First-principles data

formula, symmetry, method, result
Cl6In2LaNa, #146, HSE06, "cell volume V (hexagonal axes, 30 atoms) 986.6 Å³"
S5SeY4, #2, r²SCAN, conventional cell volume (10 atoms) 265.4 Å³
AgAl3Cu, #44, r²SCAN, volume of the conventional unit cell (Z = 2) 151.5 Å³
C2TiY, #194, r²SCAN, cell volume 103.2 Å³; number of formula units Z 2
Pb3Zn2Te5, R-3m, r²SCAN, cell volume (hexagonal axes) 899.9 Å³; number of formula units Z 3
Mg3SeTe2, I-4m2, PBEsol, volume of the unit cell 369.7 Å³; number of formula units Z 2
Co4HfNbSi4, #65, HSE06, volume of the conventional unit cell 253.4 Å³; number of atoms in the cell 20
As4Ca3Ga2, #15, r²SCAN, conventional cell volume 873.7 Å³; number of formula units Z 4
MnReZr, #74, PBE, unit cell volume (12 atoms) 194.2 Å³
ZrGe4SiN8, I-4, r²SCAN, unit cell volume (28 atoms) 329.7 Å³
AuCu I, -, PBEsol, conventional cell volume 28.40 Å³; number of atoms in the cell 2
Nb2Se3, #11, PBE, cell volume (Z = 2) 205.5 Å³; volume per atom 20.55 Å³